DFT results

Ca₂Pd₄Ga₅ in Fmmm was studied in r2SCAN meta-GGA, where its Fermi-level density of states equals 0.42 per eV per atom.
the Ti₅Mo₃ (110) surface in P4/mmm (11.2 Å thick layer) was studied in vdW-DF3-opt2 (remark: doubtful: it includes the strain energy of another functional's geometry), where its E_surf equals 2.27 J/m².
LuGaNb₂O₈ in Cm was studied in r2SCAN meta-GGA, where its lowest optical-branch frequency at the BZ center (negative for an imaginary mode) equals 80.18 cm-1, its mean electronic dielectric constant ε∞ equals 4.203 and its static refractive index n(0) averaged over directions equals 2.050.
Al₃AsTe₃ in Cm was studied in r2SCAN + SOC (remark: The undoped crystal's own electrons and holes change the coefficient by 10 μV/K or more up to 10¹⁹ per cm³ at 900 K, and the second set's often at heavier doping and lower temperature too. Those values hang on the gap, and on giving electrons and holes the same relaxation time. r2SCAN usually makes a gap too narrow. HSE06 gives these bands a gap of 1.13 eV), where its Seebeck coefficient α at 600 K without doping equals -255 uV/K and its Seebeck coefficient α at 900 K without doping equals -202 uV/K.
Within WC, ordered Sn₀.₂₅Si₀.₇₅ in Pmmn (uniaxially strained by -3% along [010]) is found to have a strain energy of 8.402 meV per atom and a uniaxial stress (+ tensile, − compressive) of -3.851 GPa.
Within HSE06 hybrid DFT, Ni₂CoV₂O₈ in Cmce is found to have a calculated minimum direct band gap of 3.35 eV.
CaY₂Pd₂ in R3̄ (nonmagnetic calculation) was studied in r2SCAN+rVV10, where its formation energy per atom equals -0.67 eV per atom.
Within r2SCAN+rVV10, the Sb₂S₃ (001) surface in C2/m (S-terminated, with S and Sb beneath) is found to have a calculated surface electronic gap of 1.35 eV.
Ga4Ge4Te3S in Pm was studied in rev-vdW-DF2, where its formation energy per atom equals -0.27 eV per atom.
AgTe₅ in Cmcm was studied in r2SCAN+rVV10, where its imaginary part of the interband dielectric function at 3 eV equals 3.6 and its imaginary part of the interband dielectric function at 5 eV equals 2.9.
Tl₃NiCl₆ in P2₁/c was studied in r2SCAN+U+rVV10, where its occupied Cl 3p band center relative to the Fermi level equals -2.68 eV.
Within r2SCAN+rVV10, amorphous B63Si37 at 2.404 g/cm³ (remark: a learned potential made the glass) is found to have a Young's modulus of 197.077 GPa, a mean coordination of 5.156, a bond length averaged over all bonds of 1.963 Å, a formation energy per atom (E_form) of 0.256 eV per atom and a pressure P of -2.403 GPa.